First-principles data

Y3AlO6 (space group Cmc21), interstitial H by r2SCAN with HSE06 band edges => transition level ε(+/−) measured from the VBM 3.46 eV, transition level ε(+/−) measured down from the CBM 2.61 eV
Cs3IO5 (space group Cmcm), fluorine at the oxygen position, 8g (0.19, 0.75, 0.25) by HSE06 => transition level ε(+/0) measured from the VBM 1.75 eV, transition level ε(+/0) measured down from the CBM 2.22 eV, transition level ε(0/−) measured from the VBM 2.38 eV, transition level ε(0/−) measured down from the CBM 1.60 eV
Nb2O5 (space group P1), C on O's site, site 1a at 0.44 0.32 0.56 by r2SCAN with HSE06 band edges => transition level ε(2+/+) measured from the VBM 1.29 eV, transition level ε(2+/+) measured down from the CBM 1.76 eV, transition level ε(−/2−) measured from the VBM 1.76 eV, transition level ε(−/2−) measured down from the CBM 1.29 eV
4H-carborundum (space group P63mc), magnesium–silicon defect pair (Mg_Si–Si_C) by HSE06 (remark: Mg_Si–Si_C(+4) may not be converged) => transition level ε(4+/3+) measured from the VBM 0.68 eV, transition level ε(4+/3+) measured down from the CBM 2.46 eV
W2O3(PO4)2 (space group Pnma), tantalum at the tungsten position, on the 4c site with fractional coordinates (0.2, 0.25, 0.6) by r2SCAN with HSE06 band edges => transition level ε(2+/+) measured from the VBM 1.11 eV, transition level ε(2+/+) measured down from the CBM 2.85 eV, transition level ε(+/0) measured from the VBM 1.20 eV, transition level ε(+/0) measured down from the CBM 2.76 eV, transition level ε(0/−) measured from the VBM 1.70 eV, transition level ε(0/−) measured down from the CBM 2.26 eV
Cu2HfTe3 (space group C2/m), fluorine at the tellurium position, Wyckoff site 4i, x = 0.42, y = 0, z = 0.64 by r2SCAN with HSE06 band edges => transition level ε(+/0) measured from the VBM 0.49 eV, transition level ε(+/0) measured down from the CBM 0.06 eV
β-GeSe2 (space group P21/c), As on Ge's site, site 4e at 0.16 0.5 0.3 by HSE06 => transition level ε(+/0) measured from the VBM 1.19 eV, transition level ε(+/0) measured down from the CBM 1.33 eV, transition level ε(0/−) measured from the VBM 1.64 eV, transition level ε(0/−) measured down from the CBM 0.88 eV
ordered Hf0.5Zr0.5O2 (space group Cmmm), native zirconium interstitial by r2SCAN with HSE06 band edges (remark: further charges may be stable) => transition level ε(4+/3+) measured from the VBM 3.54 eV, transition level ε(4+/3+) measured down from the CBM 1.75 eV, transition level ε(3+/2+) measured from the VBM 3.58 eV, transition level ε(3+/2+) measured down from the CBM 1.72 eV, transition level ε(2+/0) measured from the VBM 4.36 eV, transition level ε(2+/0) measured down from the CBM 0.93 eV